Simulation summary

Compound  Symmetry  Method  Remark  Total spin moment [μB per formula unit]
SnVS3Se  P3m1  rVV10  another spin order may be lower  1.06
CoIn2  P-1  DFT-r2SCAN  -  0.64
NiCo2VS4  P-42m  DFT-r2SCAN  the magnetic order is undecided  5.00
VWMoSe6  P3m1  rVV10  another spin order may be lower  0.92